## PbSnBeMgP2As2 (P1)
SevenNet-0 (machine-learned potential) results
cell volume (Z = 1): 201.0 Å³

## KRb2Cl3 (P-3m1)
PET-MAD-S 1.6 (machine-learned potential) results
cell volume: 206.4 Å³
number of formula units Z: 1
volume per atom: 34.40 Å³

## CuZr2Hf (P4/mmm)
DFT-r2SCAN results
cell volume (Z = 1): 79.94 Å³

## ZrTe3O8 (Ia-3)
DFT-r2SCAN results
cell volume: 1478 Å³
number of atoms in the cell: 96

## Sc5RbSe8 (C2/m)
r2SCAN+rVV10 results
cell volume: 710.1 Å³
number of formula units Z: 2

## SnAl4 (I4/m)
DFT-PBEsol results
cell volume: 184.3 Å³
number of atoms in the cell: 10
volume per atom: 18.43 Å³

## PdCsH2 (Cmcm)
DFT-r2SCAN results
cell volume (16 atoms): 356.6 Å³

## CuTaN2 (R-3m)
DFT-PBEsol results
cell volume (hexagonal axes): 124.6 Å³
number of atoms in the cell: 12

## CoFe6Mn (P4/mmm)
SevenNet-l3i5 (machine-learned potential) results
cell volume (8 atoms): 91.53 Å³

## Ta (Im-3m)
spline MEAM (force field) results
cell volume (2 atoms): 36.71 Å³

## Ga3Co4Fe (Pmmm)
MACE-MPA-0 (machine-learned potential) results
cell volume (8 atoms): 95.43 Å³

## Ti2LiAl3 (Cmmm)
DFT (LDA) results
cell volume: 181.7 Å³
number of atoms in the cell: 12
volume per atom: 15.14 Å³

## Ti4Si2SnPb (P2/m)
DFT-PBEsol results
cell volume: 148.2 Å³
number of atoms in the cell: 8

## PdZrSi2 (Pmc21)
PET-MAD-S 1.6 (machine-learned potential) results
cell volume: 131.2 Å³
number of formula units Z: 2
volume per atom: 16.40 Å³

## SiGe (P-3m1)
LAK results
cell volume: 265.7 Å³
number of formula units Z: 6
volume per atom: 22.14 Å³

## TiPd3Hg2Se6 (P-3m1)
DFT-r2SCAN results
cell volume: 256.8 Å³
number of atoms in the cell: 12

## SnZnBa2Se5 (Cmc21)
r2SCAN+rVV10 results
cell volume: 1023 Å³
number of atoms in the cell: 36

## CoPtFe2 (I4/mmm)
SevenNet-0 (machine-learned potential) results
cell volume (8 atoms): 99.78 Å³

## GaAl2N3 (P-3m1)
DFT (LDA) results
cell volume (Z = 2): 120.5 Å³

## NiMgAs (F-43m)
PET-OMat-S (machine-learned potential) results
cell volume (12 atoms): 193.9 Å³

## CuZn2Au6 (P-1)
DFT-PBEsol results
cell volume: 140.8 Å³
number of formula units Z: 1

## ordered InSb0.5P0.5 (Cm)
DFT-PBEsol results
cell volume (16 atoms): 475.6 Å³
volume per atom: 29.73 Å³

## ScSnTe3 (P-31m)
PET-OMat-S+D3(BJ) (machine-learned potential) results
cell volume (10 atoms): 320.0 Å³

## Si7C (Cm)
GFN1-xTB (tight binding) results
cell volume (16 atoms): 304.2 Å³